When PdCoAu6 [I4/mmm] is calculated with DFT-PBEsol, the computed electronic band gap is 0.00 eV.
Experimentally, CuGeO3 (Pmma) has a density of 5.1 g/cm³ (300 K). We ran r²SCAN+U on CuGeO3 [P-1] and found that its energy above the ground-state hull is 39 meV/atom and its density is 5.41 g/cm^3.
We ran DFT-r2SCAN on Y3Sc3Ni [C2/m] and found that its electron population outside the atomic regions per formula unit is 0.20.
We ran r²SCAN+rVV10 on non-crystalline PbO-Bi2O3-Al2O3-SiO2 (molar ratio 20.3:5.2:4.9:69.6) (remark: a learned potential made the glass) and found that its density is 4.27 g/cm^3.
When Cu2CdSnSe2S2 [C2] is calculated with DFT-r2SCAN, the elastic constant C46 is -1.2 GPa.
When Li2(OH)I [Pnma] is calculated with derived from HSE06, and from the Bethe-Salpeter equation (on r²SCAN's bands, from G0W0's gap), with any spin-orbit correction, the first bright exciton energy with spin-orbit correction is 5.92 eV.
We ran DFT-r2SCAN on Pa2BeB10 [I4/mmm] and found that its cell volume per atom is 9.5 Å^3/atom.
We ran DFT-r2SCAN on SrScIn [P63/mmc] and found that its main component Vzz of the EFG tensor at Sr is -0.60 ×10²¹ V/m², its ηQ(Sr) is 0.00, its magnitude of CQ(Sr) is 4.46 MHz, its highest NQR transition frequency for Sr is 0.743 MHz, its main component Vzz of the EFG tensor at Sc is 2.95 ×10²¹ V/m² and its ηQ(Sc) is 0.00.
When Cs2PbBr2Cl4 [I4/mmm] is calculated with r²SCAN+rVV10, the cell volume per atom is 32.5 Å^3/atom.
When Y2Co3ZnGe4 [P-4m2] is calculated with DFT-r2SCAN, the mean net atomic charge of Y from Bader analysis is 1.73 e, the mean net atomic charge of Co from Bader analysis is -0.46 e, the mean net atomic charge of Zn from Bader analysis is 0.04 e and the mean net atomic charge of Ge from Bader analysis is -0.53 e.
We ran DFT-r2SCAN on Cu3ZnTe4 [P-43m] and found that its density of states at the Fermi level with spin-orbit coupling is 0.53 per eV per atom.
We ran PET-OMAD-S (machine-learned potential) on MgBe2P2 [P-3m1] and found that its G_Hill is 69.73 GPa, its Hill-averaged Young's modulus is 166.2 GPa, its C11 is 196.2 GPa, its C12 is 49.96 GPa, its C13 is 27.52 GPa and its C33 is 207.6 GPa.
We ran DFT-r2SCAN on the neutral titanium vacancy (site 4 of 4) in Ti4CuAl5 [P3m1] (40-atom supercell, referenced to the pure elements) and found that its defect formation enthalpy ΔHf is 2.57 eV.
When LaNb2N3 [Immm] is calculated with DFT-r2SCAN, the La 5d partial density of states at the Fermi level per eV per La atom is 0.23, the La 4f partial density of states at the Fermi level per eV per La atom is 0.12, the Nb 4d partial density of states at the Fermi level per eV per Nb atom is 0.69 and the N 2p partial density of states at the Fermi level per eV per N atom is 0.16.
When spinel ZnSc2O4 is calculated with AMSET without the carriers' screening of phonons (r²SCAN's bands fitted to HSE06's, with spin-orbit coupling), the fraction of hole scattering due to polar phonons in the pure crystal at 600 K is 98 %, the p-type power factor anisotropy at 600 K (AMSET, best-axis peak over worst-axis value at the same doping) is 1.0, the peak thermoelectric power factor (PF) for holes along the most favorable axis calculated with AMSET at 600 K is 7.0 μW/(cm K²), the electrical conductivity σ computed with AMSET for 10¹⁹ cm⁻³ hole doping at 600 K is 4 S/cm and the μh (p = 10¹⁹ cm⁻³, 600 K, AMSET) is 2 cm²/(V s).
When a carbon-for-arsenic substitution in NaCdAs [Pnma] (at the allowed chemical potentials that minimize its formation energy) is calculated with r²SCAN with HSE06 band edges, the defect formation energy at the valence band maximum (q = 0) is 3.73 eV and the defect formation energy at the valence band maximum (q = -1) is 3.78 eV.
We ran DFT-HSE06 on a silicon-on-selenium antisite defect in Ba2SiSe4 [P21/m] (2e (0.59, 0.25, 0.36)) and found that its (2+/1+) thermodynamic transition level above the valence band edge is 0.63 eV, its (2+/1+) thermodynamic transition level below the conduction band edge is 2.62 eV, its (1+/0) thermodynamic transition level above the valence band edge is 1.45 eV, its (1+/0) thermodynamic transition level below the conduction band edge is 1.80 eV, its (0/1-) thermodynamic transition level above the valence band edge is 1.89 eV and its (0/1-) thermodynamic transition level below the conduction band edge is 1.36 eV.
We ran DFT-HSE06 on InPaO4 [P21212] and found that its computed electronic band gap is 4.60 eV.
We ran r²SCAN+rVV10 on CsLiHgS2 [Cmme] and found that its average on-site force constant of Cs is 24 N/m, its average on-site force constant of Li is 41 N/m, its average on-site force constant of Hg is 158 N/m and its average on-site force constant of S is 102 N/m.
We ran DFT-HSE06 on YZr4O9 [P1] (pressurized to 5 GPa) and found that its cell volume per atom is 11.8 Å^3/atom.
We ran DFT-HSE06 on the K2SrNb6Cl18(10-11) surface [R-3] (terminated by half a plane of Sr, with Cl beneath, from the bulk band edges) and found that its surface electron affinity (EA) is 3.74 eV.
We ran r²SCAN+rVV10 on ScPt3(100) on top of LiF(100), fit 2 and found that its minimum interfacial distance is 2.22 Å and its interface dipole is 2.11 eV.
When Ba3Sn2As4 [P21/c] is calculated with DFT-HSE06, the computed electronic band gap is 1.29 eV.
When K3Np(PO4)2 [P21/m] is calculated with DFT-r2SCAN, the energy above the ground-state hull is 0.0 meV/atom, the cohesive energy is 5.35 eV per atom, the density is 4.48 g/cm^3 and the formation energy with SOC is -2.730 eV per atom.